Simulation summary

| crystal | symmetry | system | method | result |
|---|---|---|---|---|
| Sc3As2S | P-3m1 | - | DFT-PBEsol | lowest optical phonon at the zone centre (negative if imaginary) 123.7 cm⁻¹; resistivity from phonons at 300 K (in the basal plane) 19.25 μΩ cm; resistivity from phonons at 300 K (along c) 21.45 μΩ cm; electron-phonon coupling constant λ 0.257; electrons' mean free path at 300 K 9.692 nm |
| trigonal ZrHfNbN$_3$ | P3m1, #156 | -1.5% (0001) biaxial strain | PET-OMat-S (machine-learned potential) | lowest optical phonon at the zone centre (negative if imaginary) 112.3 cm⁻¹ |
| cubic Mg$_3$Au$_4$Sn | Im$\bar{3}$m, #229 | - | PET-OMat-S (machine-learned potential) | lowest optical phonon at the zone centre (negative if imaginary) 36.36 cm⁻¹ |
| Ca3GeN3 | R-3 | - | PET-MAD-S 1.6 (machine-learned potential) | lowest optical phonon at the zone centre (negative if imaginary) 147.3 cm⁻¹; mean lattice thermal conductivity at 300 K 6.745 W/(m K); lattice thermal conductivity across the c axis at 300 K 6.980 W/(m K); lattice thermal conductivity along the c axis at 300 K 6.274 W/(m K); mean lattice thermal conductivity at 300 K with a single isotope of each element 6.816 W/(m K) |